Computed values

| Crystal | Symmetry | Method | Result |
|---|---|---|---|
| rhombohedral Na3CdF6 | R3 | DFT-HSE06 | unit cell volume (hexagonal axes, 30 atoms) 432.3 Å³ |
| Zr2InC MAX phase | P63/mmc | DFT-PBE | unit cell volume 148.2 Å³; number of formula units Z 2; volume per atom 18.52 Å³ |
| tetragonal MnRu2Al5 | I4/mmm | DFT-PBEsol | unit cell volume (32 atoms) 428.7 Å³; volume per atom 13.40 Å³ |
| MgSiN2 | R3m | SevenNet-0 (machine-learned potential) | unit cell volume (hexagonal axes) 133.8 Å³; number of atoms in the cell 12 |
| cubic Hf3TiO8 | Pm-3m | DFT-r2SCAN | unit cell volume (12 atoms) 123.7 Å³; volume per atom 10.31 Å³ |
| rhombohedral Mn2CoGa | R-3m | DFT-PBE | unit cell volume (hexagonal axes) 585.1 Å³; number of formula units Z 12 |
| LuPt2Si2 | I4/mmm | DFT-r2SCAN | unit cell volume 167.4 Å³; number of formula units Z 2 |
| tetragonal LaNi2Ge2 | I4/mmm | PET-OMat-S (machine-learned potential) | unit cell volume (10 atoms) 175.2 Å³; volume per atom 17.52 Å³ |
| Cs3TiF6 | I4/mmm | DFT-r2SCAN | unit cell volume 438.0 Å³; number of formula units Z 2 |
| Hf4Mn | I4/m | MACE-MPA-0 (machine-learned potential) | unit cell volume (Z = 2) 194.6 Å³ |
| trigonal Ga4PSb3 | P3m1 | PET-OMat-S (machine-learned potential) | unit cell volume 221.5 Å³; number of formula units Z 1 |
| trigonal silver aluminum disulfide (AgAlS2) | P3m1 | DFT-r2SCAN | unit cell volume 73.17 Å³; number of formula units Z 1; volume per atom 18.29 Å³ |